r2SCAN+U run on Ca3YMn3O3(BO3)4 (Pm) finished: NN B–O separation = 1.36 Å, NN Mn–O separation = 1.87 Å, NN Ca–O separation = 2.22 Å, NN Y–O separation = 2.28 Å
r2SCAN run on MgTi2In3 (P4/mmm, tetragonal) finished: NN Ti–In separation = 2.99 Å, closest Mg–Mg contact distance = 3.04 Å
r2SCAN run on SrPdAg3 (P21/m, monoclinic) finished: NN Pd–Ag separation = 2.73 Å, closest Ag–Ag contact distance = 2.74 Å, NN Sr–Pd separation = 2.96 Å
r2SCAN+rVV10 run on CuS3I (P1, triclinic) finished: closest S–S contact distance = 2.04 Å, NN Cu–S separation = 2.23 Å, NN Cu–I separation = 2.57 Å